crystal	symmetry	functional	remark	Pugh ratio (K/G)	longitudinal speed of sound [km/s]	transverse sound velocity [km/s]	mean sound velocity vm [km/s]	Debye temp. [K]	minimum lattice thermal conductivity [W/(m·K)]	measured
La2Sc4Si3O2	I4/mmm	r2SCAN	metallic, and in good metals electrons carry most of the heat	1.47	6.32	3.78	4.18	459	1.0	-
AgNTe2	Cmmm	r2SCAN+rVV10	metallic, and in good metals electrons carry most of the heat	2.09	2.02	1.09	1.22	116	0.24	-
RhVTe4	Cm	r2SCAN+rVV10	metallic, and in good metals electrons carry most of the heat	2.11	3.01	1.62	1.81	184	0.41	-
BaMg4Au2	P4_2/mnm	r2SCAN	metallic, and in good metals electrons carry most of the heat	2.23	3.59	1.90	2.13	220	0.50	-
Sr2Cu(SeO3)2Cl2	P2_1/c	r2SCAN	-	2.04	4.53	2.47	2.75	323	0.82	-
Ba5In3Ga2Sn	P-6m2	r2SCAN	metallic, and in good metals electrons carry most of the heat	1.65	3.15	1.82	2.03	186	0.36	-
Cd2(AsO4)F	C2/c	r2SCAN	-	3.00	4.92	2.36	2.66	326	0.91	-
Fe5CoGa2	Pbam	r2SCAN	metallic, and in good metals electrons carry most of the heat	2.32	5.60	2.93	3.28	425	1.2	-
CaP6N12H4	Cmce	r2SCAN	-	1.40	8.53	5.16	5.70	781	2.2	-
Ir6ZnGa5	Immm	r2SCAN	metallic, and in good metals electrons carry most of the heat	2.55	4.88	2.47	2.77	345	0.95	-
YPd3Zn2	P6_3/mmc	r2SCAN	metallic, and in good metals electrons carry most of the heat	3.45	4.36	1.99	2.24	260	0.71	-
Mg4Ag3Sn	R-3m	r2SCAN	metallic, and in good metals electrons carry most of the heat	3.35	3.86	1.79	2.01	223	0.57	-
NaInI4	P2_1/c	r2SCAN+rVV10	-	1.82	1.99	1.12	1.25	108	0.20	-
Ca2Mg3Ir2Ga	Cm	r2SCAN	metallic, and in good metals electrons carry most of the heat	1.99	3.97	2.18	2.43	261	0.60	-
SrY3Al8	P3m1	r2SCAN	metallic, and in good metals electrons carry most of the heat	1.36	6.25	3.81	4.21	454	1.0	-
Fe3Ni2Pd	Cmmm	r2SCAN	metallic, and in good metals electrons carry most of the heat	2.43	5.68	2.93	3.28	426	1.2	-
Cr3Ir	Pm-3n	r2SCAN	metallic, and in good metals electrons carry most of the heat	1.58	5.32	3.11	3.45	436	1.2	Debye temperature = 449 K (A15)
2H-AgGaO2	P63/mmc	r2SCAN	-	3.28	5.57	2.59	2.92	380	1.1	-
Sc2Fe2Ga2C	C2/m	r2SCAN	metallic, and in good metals electrons carry most of the heat	1.74	5.87	3.35	3.72	450	1.2	-
Ni5GeP2	Immm	r2SCAN	metallic, and in good metals electrons carry most of the heat	3.14	5.83	2.76	3.10	406	1.2	-
MoRu2B4	Immm	r2SCAN	metallic, and in good metals electrons carry most of the heat	2.02	7.87	4.30	4.79	680	2.1	-
Ca2ZrVO6	P21/c	r2SCAN+U	-	1.87	8.23	4.60	5.12	668	1.9	-
AgZr2S4	Fd-3m	r2SCAN	metallic, and in good metals electrons carry most of the heat	4.03	4.91	2.12	2.40	255	0.65	-
WFe2Zn	Fm-3m	r2SCAN	metallic, and in good metals electrons carry most of the heat	1.80	5.22	2.95	3.28	416	1.1	-
Ca2CoPtO6	P-1	r2SCAN+U	-	3.29	6.11	2.84	3.20	424	1.3	-
Rh4Zn2SnGe	P4/mmm	r2SCAN	metallic, and in good metals electrons carry most of the heat	2.82	5.23	2.57	2.88	354	0.98	-
AgCu2CoF8	P1	r2SCAN+U+rVV10	-	2.28	4.53	2.38	2.67	349	1.0	-
BaCo(CO3)F2	P6_3	r2SCAN+U	-	2.13	4.75	2.55	2.85	365	1.0	-
Ca2LaMgN	P4/mmm	r2SCAN+rVV10	metallic, and in good metals electrons carry most of the heat	1.49	5.29	3.15	3.49	350	0.73	-
Sr4P2BrCl	P2/m	r2SCAN+rVV10	-	1.57	4.25	2.50	2.77	264	0.53	-
Sc4MnZn3	P4/mmm	r2SCAN	metallic, and in good metals electrons carry most of the heat	1.68	5.37	3.09	3.43	385	0.91	-
Ca3CuGa3Sn2	P-62m	r2SCAN	metallic, and in good metals electrons carry most of the heat	1.55	4.41	2.60	2.88	303	0.67	-